First-principles data

| compound | space group | method | remark | total spin moment [μB/formula unit] |
|---|---|---|---|---|
| wolframite-type InTaO₄ | - | r2SCAN+rVV10 | - | 0.00 |
| Au2TcBr6 | C2/c | r2SCAN+rVV10 | - | 0.00 |
| LaAuGa | I4₁md | r²SCAN | - | 0.00 |
| Zr₄N₃ | R-3m | r²SCAN | the magnetic order is undecided | 0.64 |
| GdCu₈Mg₃Si₄PTe₃Se₁₂ | Pm | HSEsol | - | 0.00 |
| CeSbOS₂ | P2₁/m | r2SCAN+rVV10 | - | 0.81 |
| zinc-blende InAs | F-43m | r²SCAN | - | 0.00 |
| Y₃Ni₁₃B₂ | P6/mmm | LDA | - | 0.00 |
| Pt₅Ni | Cmmm | optB86b-vdW | - | 1.24 |
| Sb₂Se₃ | C2/m | r2SCAN+rVV10 | - | 0.00 |
| La₂Th₅Si₁₂ | P6/mmm | r2SCAN+rVV10 | - | 0.00 |
| InAlO₃ | Pnma | LDA | - | 0.00 |
| Ba(OH)₂·3H₂O | Pm | r²SCAN | - | 0.00 |
| PbCu₂SeS₂ | Cmc2₁ | r²SCAN | - | 0.00 |
| Sm3Ga2Sn3 | Cmcm | r²SCAN | 4f moments left out | 0.00 |
| Li₂AuBi | F-43m | r2SCAN+rVV10 | - | 0.00 |
| Cs2VH4F10 | P21/c | r2SCAN+U | - | 1.00 |
| K2ZnSnTe4 | I-42m | r2SCAN+rVV10 | - | 0.00 |
| CeThN₂ | R-3m | r²SCAN | the magnetic order is undecided | 0.79 |
| Sr5CaIr4O18 | P1 | r²SCAN | - | 0.00 |
| TiCrPd₄ | C2/m | r2SCAN+SOC | not the ground state | 3.03 |
| Ba₃Ta₆Si₄O₂₆ | P-62m | HSE06 | - | 0.00 |
| Cr3SnO8 | C2/m | r²SCAN | another spin order may be lower | 6.0 |
| FeAlGe₂ | R-3m | r²SCAN | the magnetic order is undecided | 2.38 |